ZnMnFe4O8 [Cm] was studied in r2SCAN+U, where its unit cell volume equals 304.1 Å³, its number of atoms in the cell equals 28 and its volume per atom equals 10.86 Å³.

Within r²SCAN, La3Ga2CrO9 [C2] is found to have a unit cell volume (Z = 4) of 706.2 Å³.

Within r²SCAN, Sr3ScMoO6 [R-3c] is found to have a unit cell volume (hexagonal axes) of 931.3 Å³, a number of formula units Z of 6 and a volume per atom of 14.11 Å³.

zinc-blende SnGe was studied in GFN1-xTB (tight binding), where its unit cell volume equals 226.2 Å³ and its number of formula units Z equals 4.

diamond-cubic Ge [Fd-3m] was studied in revPBE, where its unit cell volume (8 atoms) equals 195.6 Å³ and its volume per atom equals 24.45 Å³.

Within PBEsol, Cs2NaAlCl6 [Fm-3m] is found to have a unit cell volume (40 atoms) of 1061 Å³.

cubic germanium monosulfide [Fm-3m] was studied in r²SCAN, where its unit cell volume equals 156.4 Å³ and its number of atoms in the cell equals 8.

Within optB88-vdW, B2 nickel monoaluminide [Pm-3m] is found to have a unit cell volume of 24.08 Å³ and a number of formula units Z of 1.

Ca3Al6N8 [Pbam] was studied in r²SCAN, where its unit cell volume equals 417.2 Å³ and its number of atoms in the cell equals 34.

Y2ZrIr3 [P4/mmm] was studied in LDA, where its unit cell volume (6 atoms) equals 109.7 Å³.

RbCsGaF5 [Pmmm] was studied in PBEsol, where its unit cell volume equals 159.3 Å³, its number of formula units Z equals 1 and its volume per atom equals 19.91 Å³.

Within r²SCAN, YFeCo2Ni2 [Cmmm] is found to have a unit cell volume (Z = 2) of 166.2 Å³.

Within r²SCAN, Bi2OS2 [Ibam] is found to have a unit cell volume of 444.8 Å³ and a number of atoms in the cell of 20.

Within HSE06, Tl6WO12 [R-3] is found to have a unit cell volume (hexagonal axes, 57 atoms) of 767.3 Å³ and a volume per atom of 13.46 Å³.

Fe3GaSb2 [P6/mmm] was studied in HSE12, where its unit cell volume equals 112.4 Å³, its number of atoms in the cell equals 6 and its volume per atom equals 18.74 Å³.

Within PET-OMat-S (machine-learned potential), PtNi2 [P2/m] is found to have a unit cell volume of 75.44 Å³ and a number of atoms in the cell of 6.

Within HSE06, Ga4AlN4Sb [Imm2] is found to have a unit cell volume (20 atoms) of 269.8 Å³.

orthorhombic tungsten phosphide was studied in r²SCAN, where its unit cell volume (8 atoms) equals 116.3 Å³ and its volume per atom equals 14.54 Å³.

HfZr2S3Te3 [Cm] was studied in r2SCAN+D3(BJ), where its unit cell volume (Z = 2) equals 485.1 Å³.

In9Ga3Se9TeS2 [P31m] was studied in MACE-MPA-0+D3(BJ) (machine-learned potential), where its unit cell volume (Z = 1) equals 686.2 Å³.

LaCo [P2_1/m] was studied in PET-OMat-S (machine-learned potential), where its unit cell volume (Z = 2) equals 90.76 Å³ and its volume per atom equals 22.69 Å³.

Within r²SCAN, CuNb2Te4 [Pm] is found to have a unit cell volume (7 atoms) of 174.6 Å³.

Within r2SCAN+rVV10, FeBrF2 [P4/nmm] is found to have a unit cell volume (8 atoms) of 153.7 Å³ and a volume per atom of 19.21 Å³.

Ti2TaIr [P4/mmm] was studied in BEEF-vdW, where its unit cell volume (Z = 1) equals 64.96 Å³ and its volume per atom equals 16.24 Å³.